crystal & symmetry & theory & result \\
\hline
Sn2GeSi & R3m & GFN1-xTB (tight binding) & conventional cell volume (hexagonal axes) 335.0 Å³; number of formula units Z 3 \\
V2MoZn & P4/nmm & MACE-MPA-0 (machine-learned potential) & conventional cell volume 114.7 Å³; number of formula units Z 2; volume per atom 14.34 Å³ \\
NaCaBO3 & C2/m & DFT-r2SCAN & conventional cell volume (24 atoms) 295.7 Å³; volume per atom 12.32 Å³ \\
WIr2In & P4/mmm & DFT-PBEsol & conventional cell volume (4 atoms) 62.48 Å³ \\
Ir4Ni2AlIn5 & I4/mmm & vdW-DF-cx & conventional cell volume 381.4 Å³; number of formula units Z 2 \\
Y2Cu3Sn6 & I4mm & DFT-r2SCAN & conventional cell volume (Z = 2) 493.0 Å³ \\
BeSnSb2 & I-42d & vdW-DF2 & conventional cell volume 496.8 Å³; number of atoms in the cell 16; volume per atom 31.05 Å³ \\
HfSSe & P-3m1 & PET-OMat-S+D3(BJ) (machine-learned potential) & conventional cell volume (6 atoms) 137.3 Å³; volume per atom 22.89 Å³ \\
SrSn4Se5 & Immm & PET-OMAD-S (machine-learned potential) & conventional cell volume (Z = 2) 543.6 Å³ \\
KGaBiH & P3m1 & DFT-HSE06 & conventional cell volume (Z = 1) 105.8 Å³ \\
SrEuPt2Ge6 & Amm2 & DFT-HSE06 & conventional cell volume (20 atoms) 408.0 Å³ \\
Ag3AuS2 & R32 & PET-OMat-S (machine-learned potential) & conventional cell volume (hexagonal axes, Z = 3) 444.9 Å³ \\
CsBiMgBr6 & P312 & r2SCAN+rVV10 & conventional cell volume (9 atoms) 353.3 Å³; volume per atom 39.26 Å³ \\
L11 PtPd & R-3m & DFT-r2SCAN & conventional cell volume (hexagonal axes) 90.32 Å³; number of atoms in the cell 6 \\
ScAgCuMg & F-43m & DFT-HSE06 & conventional cell volume (16 atoms) 287.0 Å³ \\
Pt2MnSi & Pmmm & DFT-r2SCAN & conventional cell volume 58.24 Å³; number of formula units Z 1 \\